Computed values

Calculations on Ga₃₁CuSb₈As₂₄ (R3m, no. 160) with r2SCAN+rVV10 yield a cell volume (hexagonal axes) of 4573 Å³ and a number of formula units Z of 3. With DFT (r2SCAN), we obtain for germanium nitride (Ge₃N₄) (Pnma, no. 62) a cell volume of 285.3 Å³ and a number of atoms in the cell of 28. With DFT (r2SCAN), we obtain for Mn₄Sb₃Te (P-6m2, no. 187) a cell volume (Z = 1) of 180.4 Å³ and a volume per atom of 22.55 Å³. Calculations on GaBe₃Pd₅Li (P4/mmm, no. 123) with DFT (r2SCAN) yield a cell volume of 242.8 Å³ and a number of formula units Z of 2.